First-principles data

At the hybrid DFT (HSE06) level, the C_{Si}-H_{i} complex in beta-trisilicon tetranitride shows a transition level above valence band (+1/-1) of 2.88 eV, a transition level below conduction band (+1/-1) of 2.89 eV, a transition level above valence band (-1/-3) of 4.54 eV and a transition level below conduction band (-1/-3) of 1.24 eV.
At the DFT (r2SCAN) level, the B_{Mg}-N_{O} complex in magnesium monoxide (MgO) (remark: B_Mg–N_O(+4) has rearranged away from the named sites; B_Mg–N_O(+4) may not be converged) shows a transition level above valence band (+4/0) of 0.45 eV.
At the hybrid DFT (HSE06) level, V_{H} in Li2HPO3·H2O [P21/c] (4e Wyckoff site, (x, y, z) = (0.08, 0.74, 0.25)) shows a transition level above valence band (+1/0) of 1.24 eV, a transition level below conduction band (+1/0) of 6.67 eV, a transition level above valence band (0/-1) of 2.36 eV and a transition level below conduction band (0/-1) of 5.55 eV.
At the hybrid DFT (HSE06) level, Zr_{Sc} in discandium trisulfide (Sc2S3) [C2/m] (4g site at (0, 0.33, 0)) shows a transition level above valence band (+1/0) of 1.90 eV and a transition level below conduction band (+1/0) of 0.01 eV.
According to r²SCAN with HSE06 band edges, H_{i} in antimony sesquioxide (Sb2O3) [Pccn] has a transition level above valence band (+1/-1) of 2.23 eV and a transition level below conduction band (+1/-1) of 0.96 eV.
At the r²SCAN with HSE06 band edges level, La_{Sr} in Al1 B6 O18 Sr6 Y1 [R-3] (remark: further charges may be stable) shows a transition level above valence band (+1/-1) of 5.66 eV, a transition level below conduction band (+1/-1) of 1.16 eV, a transition level above valence band (-1/-3) of 6.33 eV and a transition level below conduction band (-1/-3) of 0.49 eV.
At the r²SCAN with HSE06 band edges level, K on Ba's site in BaAl4S7 [Pmn21] shows a transition level above valence band (0/-1) of 0.88 eV and a transition level below conduction band (0/-1) of 3.27 eV.
According to hybrid DFT (HSE06), N_{Ge} in MgAgAs-type TiPtGe has a transition level above valence band (+1/0) of 0.14 eV, a transition level below conduction band (+1/0) of 1.49 eV, a transition level above valence band (0/-1) of 0.67 eV, a transition level below conduction band (0/-1) of 0.96 eV, a transition level above valence band (-1/-2) of 0.77 eV and a transition level below conduction band (-1/-2) of 0.86 eV.
According to DD-RSH-CAM, V_{O} in Ba3 O9 W2 [R-3c] (18e Wyckoff site, (x, y, z) = (0.85, 0, 0.25)) (remark: further charges may be stable) has a transition level above valence band (+2/0) of 3.87 eV and a transition level below conduction band (+2/0) of 2.59 eV.
At the DD-RSH-CAM level, Sn_{Sb} in diantimony trisulfide (Sb2S3) [P-1] (Wyckoff 2i, at 0.39 0.37 0.83 in direct coordinates) shows a transition level above valence band (+1/0) of 1.11 eV, a transition level below conduction band (+1/0) of 1.62 eV, a transition level above valence band (0/-1) of 1.16 eV and a transition level below conduction band (0/-1) of 1.57 eV.
At the hybrid DFT (HSE06) level, N_{O} in scheelite calcium wolframate shows a transition level above valence band (+3/+2) of 0.93 eV, a transition level below conduction band (+3/+2) of 4.76 eV, a transition level above valence band (+2/+1) of 1.58 eV, a transition level below conduction band (+2/+1) of 4.10 eV, a transition level above valence band (+1/0) of 2.04 eV and a transition level below conduction band (+1/0) of 3.65 eV.
At the hybrid DFT (HSE06) level, the Mg_{C}-N_{C} complex in cubic diamond (carbon) shows a transition level above valence band (+1/0) of 1.32 eV, a transition level below conduction band (+1/0) of 3.98 eV, a transition level above valence band (0/-1) of 2.12 eV and a transition level below conduction band (0/-1) of 3.19 eV.
At the DFT (r2SCAN) level, Cu_{i} in amorphous In2O3 (site average) (remark: the same calculation in HSE06 failed its lab check; a learned potential made the glass) shows a transition level above valence band (+3/+2) of 0.27 eV and a transition level above valence band (+2/+1) of 1.26 eV.
According to hybrid DFT (HSE06), Li_{Sr} in Cu2 O7 Sr4 [P21/c] (4e Wyckoff site, (x, y, z) = (0.29, 0.22, 0.21)) (remark: further charges may be stable) has a transition level above valence band (+1/-1) of 0.73 eV and a transition level below conduction band (+1/-1) of 1.45 eV.
According to r²SCAN with HSE06 band edges, N_{S} in As4 Cd1 Ga4 S1 [R3m] has a transition level above valence band (0/-1) of 0.04 eV and a transition level below conduction band (0/-1) of 1.20 eV.
According to r²SCAN with HSE06 band edges, Pb_{Bi} in monoclinic Ba2BiTaO6 (remark: The perfect crystal gains by a distortion that a defect or a carrier set off in another calculation, so it is probably unstable at 0 K, and these numbers are for the undistorted form) has a transition level above valence band (+1/-1) of 1.09 eV and a transition level below conduction band (+1/-1) of 2.45 eV.
According to hybrid DFT (HSE06), Y_{Zr} in amorphous ZrSiO4 (site average) (remark: this method failed its lab check; a learned potential made the glass) has a transition level above valence band (0/-1) of 1.11 eV and a transition level below conduction band (0/-1) of 4.46 eV.
According to hybrid DFT (HSE06), Zr vacancy in HfZr3O8 [P1] (site 1a at 0.0 0.5 0.56) has a transition level above valence band (0/-1) of 1.68 eV, a transition level below conduction band (0/-1) of 3.88 eV, a transition level above valence band (-1/-2) of 1.79 eV, a transition level below conduction band (-1/-2) of 3.77 eV, a transition level above valence band (-2/-4) of 1.94 eV and a transition level below conduction band (-2/-4) of 3.62 eV.
According to hybrid DFT (HSE06), Ti_{Al} in Al1 F6 Y1 [Fm-3m] has a transition level above valence band (+1/0) of 5.12 eV, a transition level below conduction band (+1/0) of 4.44 eV, a transition level above valence band (0/-1) of 8.40 eV and a transition level below conduction band (0/-1) of 1.16 eV.
According to hybrid DFT (HSE06), Li_{Mg} in brannerite-type magnesium metavanadate has a transition level above valence band (+3/+2) of 0.14 eV and a transition level below conduction band (+3/+2) of 4.02 eV.
At the DFT (r2SCAN) level, N on O's site next to Na on Cu's site in Cu2O [Pn-3m] shows a transition level above valence band (0/-1) of 0.58 eV.
At the r²SCAN with HSE06 band edges level, Si on V's site in α-Zn2V2O7 [C2/c] shows a transition level above valence band (0/-1) of 1.19 eV and a transition level below conduction band (0/-1) of 2.85 eV.
At the r²SCAN+rVV10 with HSE06 band edges level, V_{Te} in ordered Mg0.5Cd0.5Te [P3m1] (1a position with (x, y, z) = (0, 0, 0.63)) (remark: further charges may be stable) shows a transition level above valence band (+2/0) of 0.97 eV, a transition level below conduction band (+2/0) of 1.25 eV, a transition level above valence band (0/-2) of 2.01 eV and a transition level below conduction band (0/-2) of 0.22 eV.
At the hybrid DFT (HSE06) level, C_{N} in tantalum oxide nitride (TaON) [C2/m] (Wyckoff 4i, at 0.26 0 0.15 in direct coordinates) (remark: further charges may be stable) shows a transition level above valence band (+3/-1) of 1.51 eV and a transition level below conduction band (+3/-1) of 1.87 eV.
At the hybrid DFT (HSE06) level, Ta_{La} in amorphous LaAlO3 (site average) (remark: this method failed its lab check; a learned potential made the glass) shows a transition level above valence band (+2/0) of 4.11 eV, a transition level below conduction band (+2/0) of 1.15 eV, a transition level above valence band (+1/-1) of 4.47 eV and a transition level below conduction band (+1/-1) of 0.80 eV.
According to DD-RSH-CAM, S vacancy in Mg6SeS5 [C2/m] (site 4g at 0 0.33 0) (remark: further charges may be stable) has a transition level above valence band (+2/+1) of 2.63 eV, a transition level below conduction band (+2/+1) of 1.50 eV, a transition level above valence band (+1/0) of 2.91 eV and a transition level below conduction band (+1/0) of 1.23 eV.
At the r²SCAN+rVV10 with HSE06 band edges level, Hg vacancy in HgGa4Sb4Te [R3m] shows a transition level above valence band (0/-1) of 0.02 eV, a transition level below conduction band (0/-1) of 0.55 eV, a transition level above valence band (-1/-2) of 0.08 eV and a transition level below conduction band (-1/-2) of 0.49 eV.
According to PBE0, the C_{O}-La_{Zr} complex in baddeleyite (zirconium(IV) oxide) (remark: the host may rearrange around C_O–La_Zr(+5); C_O–La_Zr(+5) may not be converged) has a transition level above valence band (+5/+3) of 2.98 eV.
According to r²SCAN+rVV10 with HSE06 band edges, F_{Se} in ordered CdSe0.5S0.5 [P-4m2] (remark: further charges may be stable) has a transition level above valence band (+1/-1) of 1.68 eV and a transition level below conduction band (+1/-1) of 0.08 eV.
At the DFT (r2SCAN) level, a vacancy of Si next to interstitial H in 3C-SiC [F-43m] (remark: v_Si–H_i(+1) can rearrange into a lower defect; v_Si–H_i can rearrange into a lower defect) shows a transition level above valence band (+1/0) of -0.11 eV.
At the r²SCAN with HSE06 band edges level, H_{i} in orthorhombic perovskite YGaO3 shows a transition level above valence band (+1/-1) of 4.72 eV and a transition level below conduction band (+1/-1) of 1.10 eV.
At the hybrid DFT (HSE06) level, interstitial N in MgCN2 [P63/mmc] shows a transition level above valence band (+1/0) of 0.51 eV, a transition level below conduction band (+1/0) of 4.46 eV, a transition level above valence band (0/-1) of 2.49 eV, a transition level below conduction band (0/-1) of 2.48 eV, a transition level above valence band (-1/-2) of 3.93 eV and a transition level below conduction band (-1/-2) of 1.04 eV.